Simulation summary

| Crystal | Symmetry | Functional | Remark | Result |
|---|---|---|---|---|
| ordered CsLiCdTe0.5Se1.5 | C2 | HSE06 | - | unit cell volume 610.2 Å³; number of atoms in the cell 20 |
| Mo2W6Cr | Immm | HSE06 | - | unit cell volume 274.8 Å³; number of atoms in the cell 18 |
| Cs2Al2As2O7 | Imm2 | r²SCAN | - | unit cell volume (Z = 2) 491.3 Å³; volume per atom 18.90 Å³ |
| CdPb3TeSe3 | Cm | MACE-MPA-0 (machine-learned potential) | doubtful | unit cell volume 500.9 Å³; number of atoms in the cell 16; volume per atom 31.31 Å³ |
| RbNbN2 | P41212 | PBE | - | unit cell volume 325.6 Å³; number of formula units Z 4 |
| La2YAl3O9 | Cmmm | PET-OMat-S (machine-learned potential) | - | unit cell volume 323.6 Å³; number of atoms in the cell 30; volume per atom 10.79 Å³ |
| Hf5C4O | R-3m | r²SCAN+D3(BJ) | - | unit cell volume (hexagonal axes) 368.9 Å³; number of atoms in the cell 30 |
| TaNbCN | Pmm2 | r²SCAN | - | unit cell volume (4 atoms) 44.66 Å³; volume per atom 11.16 Å³ |
| ordered Ga0.5Al0.5P0.5Sb0.5 | Pmm2 | PET-OMAD-S (machine-learned potential) | - | unit cell volume (4 atoms) 96.94 Å³; volume per atom 24.23 Å³ |
| GaAlAs2 | P3m1 | PBE+D3(BJ) | - | unit cell volume 91.90 Å³; number of formula units Z 1; volume per atom 22.98 Å³ |
| tetragonal perovskite bismuth cobaltite | - | r²SCAN+U | - | unit cell volume (Z = 1) 66.00 Å³; volume per atom 13.20 Å³ |
| BaZrO3 (barium zirconate) | I4/mcm | r²SCAN+D3(BJ)-ATM | - | unit cell volume (20 atoms) 295.5 Å³ |